- Cu2Al (space group Cmcm): PET-OMat-S (machine-learned potential) volume of the unit cell 151.3 Å³, number of atoms in the cell 12, volume per atom 12.61 Å³
- RbLiTeCl6 (space group P312): r2SCAN+rVV10 volume of the unit cell 271.2 Å³, number of formula units Z 1
- monoclinic Ti3MoSi4 (space group Pm): PBE volume of the unit cell 117.8 Å³, number of atoms in the cell 8
- monoclinic Rb2KRuO4 (space group C2): r2SCAN volume of the unit cell (16 atoms) 318.4 Å³, volume per atom 19.90 Å³